Cu5Ga [C2/m] / r2SCAN / imaginary part of the dielectric constant due to interband transitions at 3 eV 9.9 / imaginary part of the dielectric constant due to interband transitions at 5 eV 6.7
ZnInMoO4 [Imma], temperature: 300 K / r2SCAN+U / 50% quantile of the κL-weighted phonon frequency distribution for a 100 nm grain size 83 cm^-1 / 90% quantile of the κL-weighted phonon frequency distribution for a 100 nm grain size 186 cm^-1
Ba2Se3S [P1] / r2SCAN+rVV10 and r2SCAN / max. thickness-shear k² 0.7 % / thin-film piezo coefficient e31f (max.) 0.12 C/m2 / energy-harvesting figure of merit FOM_max 0.17 GPa
SrZrO3 [P4/mbm] / r2SCAN / m*_DOS (electrons) 1.1 m₀ / effective density of states in the conduction band at 300 K 3e+19 per cm³ / energy offset of the second conduction band from the first 0.00 eV / effective mass (holes) 1.7 m₀ / hole density-of-states effective mass 3.2 m₀ / effective density of states for holes at T = 300 K 1.4e+20 per cm³